DFT results

Pd3InSb2 (P21/m) was studied in r²SCAN, where its reflectance at 450 nm equals 56 %, its reflectance at 550 nm equals 61 %, its reflectance at 633 nm equals 63 % and its reflectance at 650 nm equals 64 %.
Within r²SCAN, Y6MgRu5 (Immm, #71) is found to have a reflectance at 450 nm of 39 %, a reflectance at 550 nm of 46 %, a reflectance at 633 nm of 54 % and a reflectance at 650 nm of 55 %.